According to HSE06 hybrid DFT, a Sn atom occupying an Al site (Sn_{Al}) in glassy aluminum-nitrogen (50 at.% Al and 50 at.% N) (averaged over sites) (remark: this method missed its lab check in oxides; a learned potential made the glass) has a vertical charge transition level above the VBM, charge 0 to +1 of 0.97 eV, an E_CBM − ε_vert(0→+1) of 2.55 eV, a vertical charge transition level above the VBM, charge 0 to -1 of 3.17 eV, an E_CBM − ε_vert(0→-1) of 0.35 eV, a vertical charge transition level above the VBM, charge -1 to 0 of 0.88 eV and an E_CBM − ε_vert(-1→0) of 2.64 eV.